Simulation summary

- Ti2Rh4Ni2B (I4/mmm, No. 139): PBEsol lowest optical-branch frequency at the BZ center (negative for an imaginary mode) 80.33 1/cm
- LaLu3O6 (Pmn21, No. 31), biaxially strained by -1% in the (100) plane: PBEsol lowest optical-branch frequency at the BZ center (negative for an imaginary mode) 51.34 1/cm, relative permittivity ε_r (electronic contribution, averaged over directions) 5.080, polarization-averaged long-wavelength refractive index 2.254
- Pb4SnS4Se (R3m, No. 160): SevenNet-l3i5 (machine-learned potential) lowest optical-branch frequency at the BZ center (negative for an imaginary mode) 18.98 1/cm
- NbSn3S8 (P-3m1): HSE06+D3(BJ) lowest optical-branch frequency at the BZ center (negative for an imaginary mode) -71.39 1/cm
- AlB2-type tantalum diboride (P6/mmm, No. 191), -1% [11-20] uniaxial strain: PET-MAD-S 1.6 (machine-learned potential) lowest optical-branch frequency at the BZ center (negative for an imaginary mode) 413.6 1/cm
- Pd2AuIn3 (P-3m1, No. 164): HSE12s lowest optical-branch frequency at the BZ center (negative for an imaginary mode) 49.48 1/cm
- Ti2CrIr2NiAl2 (P-4m2, No. 115): LDA lowest optical-branch frequency at the BZ center (negative for an imaginary mode) 117.5 1/cm
- Ru2Co2Ni (P2/m): CHGNet 0.3.0 (machine-learned potential) lowest optical-branch frequency at the BZ center (negative for an imaginary mode) -40.64 1/cm
- SrAg5 (F-43m), at 1 GPa: PBEsol lowest optical-branch frequency at the BZ center (negative for an imaginary mode) 54.72 1/cm
- WAl3 (Pm-3m, No. 221), at the lattice parameters of TiAl3: PBEsol lowest optical-branch frequency at the BZ center (negative for an imaginary mode) 176.9 1/cm
- ZnGa2SnN4 (I-42m, No. 121): PBEsol lowest optical-branch frequency at the BZ center (negative for an imaginary mode) 159.5 1/cm
- ordered Mg0.5Cd0.5Cu (Fm-3m, No. 225): PET-OMAD-S (machine-learned potential) lowest optical-branch frequency at the BZ center (negative for an imaginary mode) 105.2 1/cm
- InGa5AlSb7 (R3m): PET-OMat-S+D3(BJ) (machine-learned potential) lowest optical-branch frequency at the BZ center (negative for an imaginary mode) 23.48 1/cm
- ordered TlGaSe1.5Te0.5 (R3m, No. 160), biaxially strained by +1.6% in the (0001) plane: PET-OMat-S+D3(BJ) (machine-learned potential) lowest optical-branch frequency at the BZ center (negative for an imaginary mode) 19.49 1/cm
- InCl3 (R-3), at 3 GPa: MACE-MPA-0+D3(BJ) (machine-learned potential) lowest optical-branch frequency at the BZ center (negative for an imaginary mode) 68.87 1/cm
- Li2La4Pd3Pt3 (I4/mmm): PET-MAD-S 1.6 (machine-learned potential) lowest optical-branch frequency at the BZ center (negative for an imaginary mode) -32.44 1/cm